First-principles data

crystal	space group	case	method	remark	result
Ga2Co3Mn	#65	(010)-oriented surface, Co-terminated, with Ga beneath	DFT-r2SCAN	-	perpendicular relaxation of the outermost cobalt atoms away from the slab's central plane -0.04 Å
CrCaO2I	#12	-	r2SCAN+U	-	energy above the convex hull 124 meV atom⁻¹; density 4.01 g cm⁻³; formation energy per atom including spin-orbit coupling -2.326 eV per atom
GaCo2MnN	#123	-	r2SCAN + SOC	-	spin-only saturation magnetization μ₀M_s 1.11 T
MnCa3P3	#44	-	DFT-r2SCAN	-	fractional change in magnetic moment per fractional change in volume 0.28; bulk modulus B 57.7 GPa
Mo2TaSe6	#8	-	OFR2	doubtful: it includes the strain energy of another functional's geometry	E_f -0.78 eV per atom
MnFeB2	Amm2	-	DFT-r2SCAN	-	K0 239 GPa
La13Cs11N2S23	#6	-	DD-r2SCANH with spin-orbit coupling	-	calculated band gap 2.59 eV
Sn11HgBa4O16	#6	-	r2SCANh	-	calculated energy gap including spin-orbit interaction 1.77 eV; density 6.07 g cm⁻³; formation energy ΔEcp relative to the most competing phases 137 meV atom⁻¹